r2SCAN predicts that a substitutional P impurity at the La site in amorphous lanthanum-silicon-oxygen (18.2 at.% La, 18.2 at.% Si and 63.6 at.% O) (site-averaged) (remark: the same calculation in HSE06 failed its lab check; a learned potential made the glass) has a (2+/+) thermodynamic transition level above the valence band edge of 3.39 eV, a (+/0) thermodynamic transition level above the valence band edge of 1.30 eV, an acceptor ionization energy (0/-) of 3.84 eV and a (2+/0) thermodynamic transition level above the valence band edge of 2.34 eV.
HSE06 gives Bi vacancy in Bi2O2(TeO3) in Aem2 (site 4c at 0.38 0.25 0.48) (remark: further charges may be stable) a (2+/+) thermodynamic transition level above the valence band edge of 0.33 eV, a (2+/+) thermodynamic transition level below the conduction band edge of 2.81 eV, a (+/-) thermodynamic transition level above the valence band edge of 1.35 eV, a (+/-) thermodynamic transition level below the conduction band edge of 1.79 eV, a (-/3-) thermodynamic transition level above the valence band edge of 1.37 eV and a (-/3-) thermodynamic transition level below the conduction band edge of 1.77 eV.
r²SCAN with HSE06 band edges predicts that a substitutional F impurity at the O site in AgSnO(AsO4) in #15 (site multiplicity 4, Wyckoff letter e, coordinates 0 0.08 0.25) has a (+/0) thermodynamic transition level above the valence band edge of 2.25 eV and a donor ionization energy (+/0) of 0.04 eV.
HSE06 gives a substitutional O impurity at the N site in Li2CN2 in #139 a (+/0) thermodynamic transition level above the valence band edge of 3.10 eV, a donor ionization energy (+/0) of 1.80 eV, an acceptor ionization energy (0/-) of 3.68 eV and a (0/-) thermodynamic transition level below the conduction band edge of 1.21 eV.